First-principles data

Compound  Symmetry  System  Method  Remark  Result
trigonal Ag2ClI  P3m1  +0.5% uniaxial strain along [11-20]  DFT (LDA)  -  energy relative to the unstrained structure -0.021 meV per atom; σ_uniaxial (tensile > 0) 0.029 GPa
orthorhombic Mg2AlTaN4  Pmn2_1  -  DFT (r2SCAN)  -  Fröhlich polaron constant α of conduction electrons 1.24; electron polaron stabilization energy 119 meV; effective mass of the electron polaron 1.3 m_0; Fröhlich polaron coupling constant for holes 1.70; polaron binding energy for holes 164 meV; polaron mass for holes 2.6 m_0
triclinic Bi3B6O14  P1  -  DFT (r2SCAN)  -  E_hull 76 meV per atom; cohesive energy (E_coh) 5.72 eV/atom; theoretical density 6.21 g/cm^3; formation energy E_f calculated with spin–orbit coupling (SOC) -2.013 eV/atom
orthorhombic RhGa2Ge  Cmcm  -  DFT (r2SCAN)  -  imaginary part of the interband dielectric function at 0.5 eV 21; imaginary part of the interband dielectric function at 0.75 eV 28; imaginary part of the interband dielectric function at 1 eV 38; imaginary part of the interband dielectric function at 1.25 eV 40; imaginary part of the interband dielectric function at 1.5 eV 41; imaginary part of the interband dielectric function at 2 eV 27
rhombohedral Sc4NiRh2Au  R-3m  -  DFT (r2SCAN)  -  DOS at EF 0.58 per eV per atom
Y2BiNpO8  Cmmm  -  DFT (r2SCAN)  -  net spin moment 0.0 μB per atom
orthorhombic Fe6CoIr  Cmmm  -  DFT (r2SCAN)  -  average Bader charge of Fe 0.24 e; average Bader charge of Co -0.15 e; average Bader charge of Ir -1.27 e
tetragonal SrIrGe3  I4mm  -  DFT (r2SCAN)  -  high-frequency edge of the phonon DOS 250 cm⁻¹; phonon band centre 140 cm⁻¹; Debye temperature from the mean phonon frequency 269 K; width of the largest phonon bandgap 0 cm⁻¹; zero-point vibrational energy 26.1 meV per atom; cv at 298 K 0.240 J g⁻¹ K⁻¹
Ba2GeI6  R-3m  -  rVV10  -  average volume per atom 45 Å³ per atom
amorphous Hf79Zr11Lu10 oxide  -  -  r²SCAN+rVV10  a learned potential made the glass; this method failed its lab check; its conductivities tend to be low  κAF(300 K) 0.851 W m⁻¹ K⁻¹; thermal diffusivity at 300 K 0.334 mm²/s
triclinic C10H14O5  P-1  -  r²SCAN+rVV10 shifted to the HSE06 gap  -  long-wavelength index of refraction 1.64; electronic part of the relative permittivity (εel) 2.70; refractive index at 589 nm 1.67; long-wavelength Δn 0.292; birefringence at 589 nm 0.323; reciprocal dispersive power 34
monoclinic Ag2Al2TeS3  C2  S_Al defect  r²SCAN with HSE06 band edges  -  ZPL energy for electron capture by the 0 charge state 1.55 eV; structural relaxation energy after a defect of charge 0 captures an electron 0.42 eV; ⟨ħω⟩ (e⁻ capture, initial q = 0) 28 meV; Huang–Rhys factor S (lower bound, electron capture, q = 0) 15.1; emission peak energy for radiative electron capture in charge state 0 1.13 eV
Sn(BF4)2  C2/m  electrons  r²SCAN + spin-orbit coupling  -  S (300 K, doping 1e+18 cm⁻³) -536 uV/K; S (300 K, doping 1e+19 cm⁻³) -339 uV/K; S (300 K, doping 1e+20 cm⁻³) -157 uV/K; S (300 K, doping 1e+21 cm⁻³) -43 uV/K
BaCa2V18O48  P-1  -  r²SCAN+U  -  modulus of elasticity in shear 25 GPa; tensile modulus 63 GPa
orthorhombic CePdGa3  Cmcm  -  DFT (r2SCAN)  -  ⟨V_Bader⟩(Ce) 21.7 Å³; ⟨V_Bader⟩(Pd) 21.3 Å³; ⟨V_Bader⟩(Ga) 17.9 Å³
(110) orthorhombic ScPt2Si surface  Cmcm  10.3 Å film  mBEEF  doubtful: it includes the strain energy of another functional's geometry  E_surf 2.0 J m-2